Computed values

- Sc8C3OSe4 in R-3m: r²SCAN (remark: metallic, and in good metals electrons carry most of the heat) B/G ratio 1.41, speed of longitudinal sound waves 7.10 km/s, vt 4.29 km/s, Debye sound velocity vD 4.74 km/s, T_Debye 560 K, amorphous limit of the lattice thermal conductivity 1.4 W/(m K)
- Mn3Ti3Sn2O16 in Cm: r2SCAN+U B/G ratio 2.09, speed of longitudinal sound waves 6.83 km/s, vt 3.69 km/s, Debye sound velocity vD 4.12 km/s, T_Debye 544 K, amorphous limit of the lattice thermal conductivity 1.6 W/(m K)
- La2MgPd4Sb3 in P-4m2: r²SCAN (remark: metallic, and in good metals electrons carry most of the heat) B/G ratio 3.34, speed of longitudinal sound waves 4.06 km/s, vt 1.88 km/s, Debye sound velocity vD 2.12 km/s, T_Debye 224 K, amorphous limit of the lattice thermal conductivity 0.55 W/(m K)
- Al11S16 in P-4m2: r²SCAN (remark: metallic, and in good metals electrons carry most of the heat) B/G ratio 2.19, speed of longitudinal sound waves 7.03 km/s, vt 3.74 km/s, Debye sound velocity vD 4.18 km/s, T_Debye 472 K, amorphous limit of the lattice thermal conductivity 1.2 W/(m K)
- RbBiGeS4 in P21/c: r2SCAN+rVV10 B/G ratio 1.51, speed of longitudinal sound waves 3.10 km/s, vt 1.84 km/s, Debye sound velocity vD 2.04 km/s, T_Debye 203 K, amorphous limit of the lattice thermal conductivity 0.42 W/(m K)
- CrNi2Rh5 in I4/mmm: r²SCAN (remark: metallic, and in good metals electrons carry most of the heat) B/G ratio 1.81, speed of longitudinal sound waves 6.06 km/s, vt 3.42 km/s, Debye sound velocity vD 3.80 km/s, T_Debye 482 K, amorphous limit of the lattice thermal conductivity 1.3 W/(m K)
- BaAgSeF in P4/nmm: r²SCAN B/G ratio 2.19, speed of longitudinal sound waves 3.66 km/s, vt 1.95 km/s, Debye sound velocity vD 2.18 km/s, T_Debye 230 K, amorphous limit of the lattice thermal conductivity 0.53 W/(m K)
- niobium pentoxide (Nb2O5) in P212121: r²SCAN B/G ratio 1.39, speed of longitudinal sound waves 5.06 km/s, vt 3.06 km/s, Debye sound velocity vD 3.39 km/s, T_Debye 412 K, amorphous limit of the lattice thermal conductivity 1.0 W/(m K)
- SrLa2SnO6 in R-3: r²SCAN B/G ratio 2.00, speed of longitudinal sound waves 5.16 km/s, vt 2.83 km/s, Debye sound velocity vD 3.15 km/s, T_Debye 375 K, amorphous limit of the lattice thermal conductivity 0.96 W/(m K)
- C6H15NO8 in P21: r2SCAN+rVV10 B/G ratio 2.35, speed of longitudinal sound waves 4.85 km/s, vt 2.52 km/s, Debye sound velocity vD 2.82 km/s, T_Debye 422 K, amorphous limit of the lattice thermal conductivity 1.4 W/(m K)
- Mg2PdGa3 in Pmm2: r²SCAN (remark: metallic, and in good metals electrons carry most of the heat) B/G ratio 3.01, speed of longitudinal sound waves 4.13 km/s, vt 1.98 km/s, Debye sound velocity vD 2.23 km/s, T_Debye 256 K, amorphous limit of the lattice thermal conductivity 0.67 W/(m K)
- Zr5SnSi2 in I4/mcm: r²SCAN (remark: metallic, and in good metals electrons carry most of the heat) B/G ratio 1.73, speed of longitudinal sound waves 5.81 km/s, vt 3.32 km/s, Debye sound velocity vD 3.69 km/s, T_Debye 402 K, amorphous limit of the lattice thermal conductivity 0.93 W/(m K)
- La17Al4Si9N33 in F-43m: r²SCAN B/G ratio 2.20, speed of longitudinal sound waves 6.37 km/s, vt 3.39 km/s, Debye sound velocity vD 3.79 km/s, T_Debye 463 K, amorphous limit of the lattice thermal conductivity 1.2 W/(m K)
- CaPdAgGe2 in I-4m2: r²SCAN (remark: metallic, and in good metals electrons carry most of the heat) B/G ratio 2.78, speed of longitudinal sound waves 4.35 km/s, vt 2.15 km/s, Debye sound velocity vD 2.41 km/s, T_Debye 267 K, amorphous limit of the lattice thermal conductivity 0.66 W/(m K)
- AgSn2As3 in Cc: r2SCAN+rVV10 (remark: metallic, and in good metals electrons carry most of the heat) B/G ratio 2.59, speed of longitudinal sound waves 3.93 km/s, vt 1.99 km/s, Debye sound velocity vD 2.23 km/s, T_Debye 220 K, amorphous limit of the lattice thermal conductivity 0.48 W/(m K)
- Y7Co6Sn23 in P-3m1: r²SCAN (remark: metallic, and in good metals electrons carry most of the heat) B/G ratio 1.56, speed of longitudinal sound waves 4.47 km/s, vt 2.63 km/s, Debye sound velocity vD 2.92 km/s, T_Debye 309 K, amorphous limit of the lattice thermal conductivity 0.69 W/(m K)
- Eu2GeSe4 in P21: r2SCAN+rVV10 B/G ratio 1.74, speed of longitudinal sound waves 3.26 km/s, vt 1.86 km/s, Debye sound velocity vD 2.07 km/s, T_Debye 204 K, amorphous limit of the lattice thermal conductivity 0.43 W/(m K)
- La14AlBi in P4/mmm: r²SCAN (remark: metallic, and in good metals electrons carry most of the heat) B/G ratio 1.45, speed of longitudinal sound waves 2.96 km/s, vt 1.78 km/s, Debye sound velocity vD 1.96 km/s, T_Debye 179 K, amorphous limit of the lattice thermal conductivity 0.34 W/(m K)
- CaCrO(PO4) in C2/c: r2SCAN+U B/G ratio 2.37, speed of longitudinal sound waves 7.31 km/s, vt 3.80 km/s, Debye sound velocity vD 4.25 km/s, T_Debye 565 K, amorphous limit of the lattice thermal conductivity 1.7 W/(m K)
- Sc6Ni16Si7 in Fm-3m: r²SCAN (remark: metallic, and in good metals electrons carry most of the heat) B/G ratio 1.91, speed of longitudinal sound waves 6.84 km/s, vt 3.80 km/s, Debye sound velocity vD 4.23 km/s, T_Debye 541 K, amorphous limit of the lattice thermal conductivity 1.5 W/(m K)
- C3H2AgN3O3 in P21/c: r2SCAN+rVV10 B/G ratio 3.29, speed of longitudinal sound waves 3.96 km/s, vt 1.84 km/s, Debye sound velocity vD 2.07 km/s, T_Debye 283 K, amorphous limit of the lattice thermal conductivity 0.89 W/(m K)
- Cu3Au12In in P4/mmm: r²SCAN (remark: metallic, and in good metals electrons carry most of the heat) B/G ratio 7.87, speed of longitudinal sound waves 3.22 km/s, vt 1.06 km/s, Debye sound velocity vD 1.21 km/s, T_Debye 140 K, amorphous limit of the lattice thermal conductivity 0.45 W/(m K)
- Y2Cu6Zn in P-3m1: r²SCAN (remark: metallic, and in good metals electrons carry most of the heat) B/G ratio 3.89, speed of longitudinal sound waves 4.34 km/s, vt 1.90 km/s, Debye sound velocity vD 2.15 km/s, T_Debye 255 K, amorphous limit of the lattice thermal conductivity 0.72 W/(m K)
- VNi9Zn2 in P4/mmm: r²SCAN (remark: metallic, and in good metals electrons carry most of the heat) B/G ratio 2.14, speed of longitudinal sound waves 6.13 km/s, vt 3.29 km/s, Debye sound velocity vD 3.68 km/s, T_Debye 493 K, amorphous limit of the lattice thermal conductivity 1.4 W/(m K)
- La2IrAgZn in P21/m: r²SCAN (remark: metallic, and in good metals electrons carry most of the heat) B/G ratio 3.54, speed of longitudinal sound waves 2.93 km/s, vt 1.33 km/s, Debye sound velocity vD 1.50 km/s, T_Debye 153 K, amorphous limit of the lattice thermal conductivity 0.37 W/(m K)
- BaAuP in P63/mmc: r2SCAN+rVV10 (remark: metallic, and in good metals electrons carry most of the heat) B/G ratio 1.72, speed of longitudinal sound waves 3.88 km/s, vt 2.22 km/s, Debye sound velocity vD 2.47 km/s, T_Debye 250 K, amorphous limit of the lattice thermal conductivity 0.54 W/(m K)
- CoMnSe2 in P-4m2: r2SCAN+rVV10 B/G ratio 1.58, speed of longitudinal sound waves 2.90 km/s, vt 1.70 km/s, Debye sound velocity vD 1.88 km/s, T_Debye 200 K, amorphous limit of the lattice thermal conductivity 0.45 W/(m K)
- YPd3Ga4 in P4/mmm: r²SCAN (remark: metallic, and in good metals electrons carry most of the heat) B/G ratio 6.81, speed of longitudinal sound waves 4.13 km/s, vt 1.45 km/s, Debye sound velocity vD 1.64 km/s, T_Debye 186 K, amorphous limit of the lattice thermal conductivity 0.57 W/(m K)
- Sc5Al2Sb in I4/mcm: r²SCAN (remark: metallic, and in good metals electrons carry most of the heat) B/G ratio 1.54, speed of longitudinal sound waves 5.96 km/s, vt 3.51 km/s, Debye sound velocity vD 3.89 km/s, T_Debye 415 K, amorphous limit of the lattice thermal conductivity 0.93 W/(m K)
- TiCr2Co9 in R3m: r²SCAN (remark: metallic, and in good metals electrons carry most of the heat) B/G ratio 1.77, speed of longitudinal sound waves 5.95 km/s, vt 3.38 km/s, Debye sound velocity vD 3.75 km/s, T_Debye 500 K, amorphous limit of the lattice thermal conductivity 1.4 W/(m K)
- Zr3Se2 in I4/mmm: r2SCAN+rVV10 (remark: metallic, and in good metals electrons carry most of the heat) B/G ratio 1.39, speed of longitudinal sound waves 4.59 km/s, vt 2.79 km/s, Debye sound velocity vD 3.08 km/s, T_Debye 329 K, amorphous limit of the lattice thermal conductivity 0.73 W/(m K)
- CaLa2Ni4Ga2 in C2/m: r²SCAN (remark: metallic, and in good metals electrons carry most of the heat) B/G ratio 3.35, speed of longitudinal sound waves 4.14 km/s, vt 1.91 km/s, Debye sound velocity vD 2.15 km/s, T_Debye 239 K, amorphous limit of the lattice thermal conductivity 0.62 W/(m K)